r2SCAN+U gives orthorhombic Ag₂FeO₄ (Fddd, no. 70) a single-crystal elastic constant C11 of 158 GPa, a single-crystal elastic constant C12 of 46.1 GPa, a single-crystal elastic constant C13 of 115 GPa, a single-crystal elastic constant C22 of 89.5 GPa, a single-crystal elastic constant C23 of 45.7 GPa and a single-crystal elastic constant C33 of 229 GPa.
r2SCAN+U gives Mo2O2(PO4)(P2O7) (P-1) a single-crystal elastic constant C45 of 0.2 GPa, a single-crystal elastic constant C46 of 1.3 GPa and a single-crystal elastic constant C56 of -0.4 GPa.
r2SCAN meta-GGA predicts that tetragonal BiMg₃Pd₁₂ (P4/mmm, no. 123) has a single-crystal elastic constant C11 of 177 GPa, a single-crystal elastic constant C12 of 124 GPa, a single-crystal elastic constant C13 of 131 GPa, a single-crystal elastic constant C33 of 170 GPa, a single-crystal elastic constant C44 of 65.7 GPa and a single-crystal elastic constant C66 of 61.7 GPa.
r2SCAN meta-GGA gives triclinic Sr₂B₅O₉(OH)·H₂O (P1, no. 1) a single-crystal elastic constant C44 of 39.2 GPa, a single-crystal elastic constant C55 of 28.9 GPa, a single-crystal elastic constant C66 of 65.8 GPa, a single-crystal elastic constant C14 of 6.5 GPa, a single-crystal elastic constant C15 of -0.9 GPa and a single-crystal elastic constant C16 of -1.9 GPa.
r2SCAN meta-GGA gives cubic H₆Li₂Pt (Fm3̄m, no. 225) a single-crystal elastic constant C11 of 63.1 GPa, a single-crystal elastic constant C12 of 18.2 GPa and a single-crystal elastic constant C44 of 27.6 GPa.
r2SCAN meta-GGA gives Zr3CuAu2Al3 (P-62m) a single-crystal elastic constant C11 of 222 GPa, a single-crystal elastic constant C12 of 88.0 GPa, a single-crystal elastic constant C13 of 113 GPa, a single-crystal elastic constant C33 of 192 GPa and a single-crystal elastic constant C44 of 99.0 GPa.
r2SCAN meta-GGA predicts that monoclinic CaF₅Ga (C2/c, no. 15) has a single-crystal elastic constant C46 of -12.6 GPa.
r2SCAN meta-GGA gives trigonal NO₂Ti₆ (P3̄1m, no. 162) a single-crystal elastic constant C11 of 345 GPa, a single-crystal elastic constant C12 of 144 GPa, a single-crystal elastic constant C13 of 123 GPa, a single-crystal elastic constant C33 of 365 GPa, a single-crystal elastic constant C44 of 103 GPa and a single-crystal elastic constant C15 of 26.8 GPa.
r2SCAN+rVV10 predicts that triclinic C₁₅H₁₂N₄OS (P1̄, no. 2) has a single-crystal elastic constant C11 of 20.1 GPa, a single-crystal elastic constant C12 of 7.1 GPa, a single-crystal elastic constant C13 of 6.9 GPa, a single-crystal elastic constant C22 of 27.4 GPa, a single-crystal elastic constant C23 of 10.4 GPa and a single-crystal elastic constant C33 of 39.8 GPa.
r2SCAN meta-GGA gives monoclinic GeO₂ (C2/c, no. 15) a single-crystal elastic constant C46 of 19.9 GPa.
r2SCAN+rVV10 gives SrYCuTe3 (P21/m) a single-crystal elastic constant C11 of 54.4 GPa, a single-crystal elastic constant C12 of 28.3 GPa, a single-crystal elastic constant C13 of 33.5 GPa, a single-crystal elastic constant C22 of 92.0 GPa, a single-crystal elastic constant C23 of 21.2 GPa and a single-crystal elastic constant C33 of 63.8 GPa.
r2SCAN meta-GGA predicts that hexagonal AgLuSi (P6̄2m, no. 189) has a single-crystal elastic constant C11 of 179 GPa, a single-crystal elastic constant C12 of 53.6 GPa, a single-crystal elastic constant C13 of 68.8 GPa, a single-crystal elastic constant C33 of 180 GPa and a single-crystal elastic constant C44 of 75.9 GPa.
r2SCAN meta-GGA predicts that monoclinic Al₄BaO₇ (C2/c, no. 15) has a single-crystal elastic constant C44 of 53.9 GPa, a single-crystal elastic constant C55 of 47.0 GPa, a single-crystal elastic constant C66 of 33.4 GPa, a single-crystal elastic constant C15 of 6.0 GPa, a single-crystal elastic constant C25 of -0.6 GPa and a single-crystal elastic constant C35 of 3.2 GPa.
r2SCAN+rVV10 predicts that SrLa4Te5 (I4/mmm) has a single-crystal elastic constant C11 of 90.6 GPa, a single-crystal elastic constant C12 of 64.6 GPa, a single-crystal elastic constant C13 of 13.1 GPa, a single-crystal elastic constant C33 of 134 GPa, a single-crystal elastic constant C44 of 11.0 GPa and a single-crystal elastic constant C66 of 65.5 GPa.
r2SCAN meta-GGA predicts that monoclinic Ga₂La₂Sc (C2/m, no. 12) has a single-crystal elastic constant C11 of 60.0 GPa, a single-crystal elastic constant C12 of 48.4 GPa, a single-crystal elastic constant C13 of 28.6 GPa, a single-crystal elastic constant C22 of 87.7 GPa, a single-crystal elastic constant C23 of 37.1 GPa and a single-crystal elastic constant C33 of 94.7 GPa.
r2SCAN+U gives monoclinic Ba₂CeO₆Ta (C2/m, no. 12) a single-crystal elastic constant C44 of 30.4 GPa, a single-crystal elastic constant C55 of 69.0 GPa, a single-crystal elastic constant C66 of 31.4 GPa, a single-crystal elastic constant C15 of 7.6 GPa, a single-crystal elastic constant C25 of -16.4 GPa and a single-crystal elastic constant C35 of -12.1 GPa.